DFT results

Formula, Space group, Functional, Mean discharge potential against lithium with a lower cut-off of 1.5 V [V], Capacity for lithium uptake on discharge to 1.5 V [mAh/g], Volumetric change when discharged against lithium to a 1.5 V cut-off [%], Maximum relative contribution of iron reduction to the capacity [%]
α-quartz-type FePO4, P3_121, r2SCAN+U, 2.70, 533, 7, 100